Formula, Symmetry, Case, Method, Remark, Result
Na₂UTeO₇, "Ama2, orthorhombic", "(010) surface, half a layer of Na₂Te₂ termination above O and 2 O, from the bulk band edges", DFT-HSE06, -, surface electron affinity 2.4 eV
LiMn2O4, C2/m, "(100) surface, ending in Mn2O4 over Li, from the bulk band edges", DFT-HSE06, -, surface electron affinity 5.2 eV
Rb3NpO4(OH)2·H2O, P21/c, "(001) surface, ending in Rb over O, from the bulk band edges", DFT-HSE06, -, surface electron affinity 2.2 eV
ordered Mg₀.₅Zn₀.₅S, "Pna2₁, orthorhombic", "(110) surface, ZnS termination above MgS, from the bulk band edges", DFT-HSE06, -, surface electron affinity 2.9 eV
MnWO4, P2/c, "(010) surface, ending in 2 O over Mn, from the bulk band edges", DFT-HSE06, -, surface electron affinity 3.2 eV
Bi₂CoO₃(SO₄), "Pbcm, orthorhombic", "(010) surface, BiO termination above 2 O, from the bulk band edges", r²SCAN+U+rVV10, -, surface electron affinity 2.2 eV
Y₂Se₃, "Fddd, orthorhombic", "(010) surface, Y₂Se₃ termination above Y₂Se₃, from the bulk band edges", DFT-HSE06, -, surface electron affinity 3.7 eV
HfTi₂Pd₄Sb₄, "I4̄2m, tetragonal", "(101) surface, half a layer of Sb termination above Pd, from the bulk band edges", DFT-r2SCAN, -, surface electron affinity 3.9 eV
In2GeSe, I-42d, "(101) surface, ending in half a plane of In over Se, from the bulk band edges", DFT-HSE06, -, surface electron affinity 4.6 eV
BaC₄O₄, "I4/mcm, tetragonal", "(100) surface, 2 O termination above 2 C, from the bulk band edges", DFT-HSE06, -, surface electron affinity 2.1 eV
Sr2CrN3, P-1, "(001) surface, ending in N over Sr, from the bulk band edges", DFT-r2SCAN, -, surface electron affinity 2.3 eV
CoC₄N₂H₄Cl₂, -, "neutral C antisite on the Cl site (C_Cl) in a sheet, 26-atom cell", DFT-r2SCAN, doubtful, electron affinity 3.9 eV
Sr₃CuIrO₆, "C2/c, monoclinic", "(110) surface, SrO termination above O, from the bulk band edges", DFT-HSE06, -, surface electron affinity 2.6 eV
MgSc₂O₄, "Fd3̄m, cubic", "(110) surface, half a layer of O termination above half a layer of Sc, half a layer of O and MgScO₂, from the bulk band edges", DFT-r2SCAN, -, surface electron affinity 2.2 eV
Ba2MnSi2O7, C2/c, "(110) surface, ending in O over O and BaSi, from the bulk band edges", DFT-HSE06, -, surface electron affinity 1.2 eV
Ga₂GeSe, "I4̄2d, tetragonal", "(101) surface, half a layer of Ga termination above Se, from the bulk band edges", DFT-HSE06, -, surface electron affinity 3.9 eV
LaNiSb, "F4̄3m, cubic", "(111) surface, half a layer of La termination above Ni, from the bulk band edges", DFT-HSE06, -, surface electron affinity 1.3 eV
tetragonal CsAuBr3 perovskite, I4/mmm, "(100) surface, 3.8 Å film", WC, -, surface electron affinity 5.2 eV
CuAlTeS, I212121, "(011) surface, ending in S over Al, from the bulk band edges", DFT-r2SCAN, -, surface electron affinity 4.4 eV
Bi₂(SeO₃)₂(SeO₄), "C2/c, monoclinic", "(110) surface, O termination above half a layer of O and Se, from the bulk band edges", DFT-r2SCAN, -, surface electron affinity 3.2 eV
Li₂TlCl₃, -, "film with its surfaces parallel to the (010) planes, about 8 Å thick (on the ordered crystal's own axes), with In for the outermost Tl", DFT-r2SCAN, -, electron affinity 3.0 eV
C₁₆H₁₂N₂O₅Pb, "C2/c, monoclinic", "(010) surface, 2 O termination above 2 H, from the bulk band edges", r²SCAN+rVV10, -, surface electron affinity 3.6 eV
SrAuSbTe₃, "P2₁/m, monoclinic", "(010) surface, 8.8 Å film", DFT-r2SCAN, -, surface electron affinity 3.7 eV
MgPbSnS3, P3m1, "(11-20) surface, 4.0 Å film", DFT-r2SCAN, -, surface electron affinity 2.6 eV